First-principles data

Crystal  Symmetry  Functional  Remark  Result
SrO2  Immm  DFT-HSE06  -  computed band gap in the presence of spin-orbit coupling 4.25 eV
bismuth indium telluride (BiIn3Te6)  P2_1/m  r2SCAN+rVV10  -  ΔE_hull 69 meV per atom; cohesive energy of the solid 2.86 eV/atom; crystal density 6.66 g/cm3; DFT+SOC formation energy -0.296 eV/atom
U-Os-Ga compound UOsGa5  P4/mmm  DFT-r2SCAN  -  crystal density 10.1 g/cm3
AgCuGa2Te2Se2  C2  DFT-HSE06  -  computed Eg^dir 1.19 eV; computed band gap in the presence of spin-orbit coupling 1.03 eV
ordered Ba0.75Sr0.25  Cmcm  DFT-r2SCAN  -  cohesive energy of the solid 1.97 eV/atom; crystal density 3.31 g/cm3
MgMn3CrO8  C2/m  r2SCAN+U  -  ΔE_hull 88 meV per atom; crystal density 4.42 g/cm3
GdYPt4Sn2  P-6m2  DFT-r2SCAN  -  volume 20.3 Å3/atom
barium magnesium rhenium oxide (Ba2MgReO6)  Fm-3m  DFT-r2SCAN  In frozen waves, with the same functional and other k-points, the mode nearest to the one at 19i cm⁻¹ lies at 121, so that frequency is doubtful  dω_max/dP 5.7 cm-1/GPa; Grueneisen coefficient of the highest-lying vibrational mode 0.98; minimum of −∂ln ωi/∂ln V over modes with ωi ≥ 50 cm-1 0.67; bulk modulus 136 GPa
francium titanium vanadium fluoride (FrTiVF6)  Imma  r2SCAN+U  -  ΔHf -3.36 eV/atom
YInS3  Pnma  DFT-PBEsol  -  direction-averaged optical dielectric constant 8.598; long-wavelength refractive index n∞ averaged over polarisation directions 2.932
Mg-Hf-Ir-Pd compound MgHfIrPd  F-43m  DFT-r2SCAN  -  400–700 nm absorption cross section per volume of a sphere in water in the small-particle limit 24 μm²/μm³; 700–1350 nm absorption cross section per volume of a sphere in water in the small-particle limit 4.8 μm²/μm³
SrCa2WN4  Pmn21  DFT-r2SCAN  -  bulk modulus −V(∂P/∂V) 76.4 GPa